Calculated properties

Compound  Space group  Theory  Result
orthorhombic Bi4O8TeW  No. 30  r2SCAN meta-GGA  mass density 9.30 g/cm3; energy relative to competing phases 7 meV atom⁻¹; atomization energy per atom 4.53 eV/atom
TlNpS2F  P21/m  r2SCAN+rVV10  hull distance 101 meV atom⁻¹; atomization energy per atom 4.79 eV/atom; mass density 6.76 g/cm3